melt-quenched amorphous tantalum silicon oxide (Ta0.62Si0.38O2.31) by r2SCAN+rVV10 (remark: a learned potential made the glass; this method failed its lab check; its conductivities tend to be low) => Allen–Feldman κ at 100 K 0.343 W/(m·K), Allen–Feldman κ at 150 K 0.456 W/(m·K), Allen–Feldman κ at 200 K 0.534 W/(m·K), Allen–Feldman κ at 250 K 0.593 W/(m·K), Allen–Feldman κ at 400 K 0.702 W/(m·K), Allen–Feldman κ at 500 K 0.742 W/(m·K)
hexagonal InN(10-10) with a cubic Ag(100) overlayer, lattice match 2 by r2SCAN+rVV10 with HSE06 band edges (remark: this method failed a lab check: a barrier's change between two metals on one substrate) => φ_Bn -0.445 eV, φ_Bp 1.13 eV
Zr3MgP (space group Pm-3m) by LDA => Poisson's ratio (Voigt–Reuss–Hill average) 0.278, longitudinal wave velocity of the polycrystalline aggregate 6.065 km/s, transverse elastic wave velocity in the polycrystal 3.363 km/s, Debye temperature from elastic constants 394.5 K
amorphous In2O3, Gd on In's site, mean over sites by HSE06 (remark: this method missed its lab check; a learned potential made the glass) => +1 → 0 charge transition level above the valence band top, atoms fixed in the relaxed structure of charge state +1 2.28 eV, +1 → 0 charge transition level below the conduction band bottom, atoms fixed in the relaxed structure of charge state +1 -0.12 eV
cadmium telluride (CdTe), Cl_Te-P_Te associate by HSE06 => total spin moment for q = 0 0 Bohr magnetons
Mg2InSn2 (space group P4/mbm) by r²SCAN => enthalpy of formation -0.07 eV/atom
LaRhIrAl5 (space group Imm2) by r²SCAN => plasma energy 4.73 eV, Fermi velocity v_F (rms) 6.15 ×10⁵ m/s, interconnect figure of merit ρλ 14.3 ×10⁻¹⁶ Ω m², minimum unscreened plasma frequency 3.62 eV, maximum Drude plasma frequency 5.43 eV, ρ × λ (best axis) 10.8 ×10⁻¹⁶ Ω m²
La4Ca2As3N2 (space group I4/mmm) by r2SCAN+rVV10 => magnitude of the La quadrupole coupling constant 126 MHz, highest La NQR frequency 26.7 MHz, electric field gradient V_zz at N 1.91 ×10²¹ V/m², EFG asymmetry parameter η at the N site 0.00, magnitude of the N quadrupole coupling constant 0.943 MHz, highest N NQR frequency 0.708 MHz
Co2Al2Ge (space group P-3m1) by r²SCAN => absorption cross section per unit volume of a small sphere in water from 400 to 700 nm 16 μm²/μm³, absorption cross section per unit volume of a small sphere in water from 700 to 1350 nm 8.6 μm²/μm³
Mn4ZnS8 (space group F-43m) by r²SCAN => reflectance at a wavelength of 450 nm 35 %, reflectance at a wavelength of 550 nm 32 %, reflectance at a wavelength of 633 nm 32 %, reflectance at a wavelength of 650 nm 32 %
βI-lithium cobalt silicate by r2SCAN+U => second-order elastic constant C11 178 GPa, second-order elastic constant C12 76.1 GPa, second-order elastic constant C13 60.4 GPa, second-order elastic constant C22 144 GPa, second-order elastic constant C23 58.8 GPa, second-order elastic constant C33 162 GPa
CoCu8 (space group I4/mmm) by PBEsol => elastic stiffness constant C13 151.7 GPa, elastic stiffness constant C33 213.0 GPa, elastic stiffness constant C44 103.3 GPa, largest atomic spin magnetic moment 1.077 Bohr magnetons, Poisson's ratio (Voigt–Reuss–Hill average) 0.337, longitudinal wave velocity of the polycrystalline aggregate 5.241 km/s
CoSeO4·5H2O (space group P-1) by r2SCAN+U => bulk modulus K 35 GPa
PdScBa (space group P4/nmm) by r²SCAN => Bader partial charge averaged over Ba sites 1.00 e, Bader partial charge averaged over Sc sites 1.38 e, Bader partial charge averaged over Pd sites -2.38 e
BiCu2O6P (space group Pnma), at 600 K by r²SCAN => median heat-carrier speed in the most thermally conductive direction 1.9 km/s, median lifetime of heat-carrying phonons along the direction of highest thermal conductivity 0.81 ps
Y4AgZnAl2 (space group R-3m) by r²SCAN => interband part of Im ε(ω) at a photon energy of 0.5 eV 33, interband part of Im ε(ω) at a photon energy of 0.75 eV 22, interband part of Im ε(ω) at a photon energy of 1 eV 12, interband part of Im ε(ω) at a photon energy of 1.25 eV 24, interband part of Im ε(ω) at a photon energy of 1.5 eV 28, interband part of Im ε(ω) at a photon energy of 2 eV 21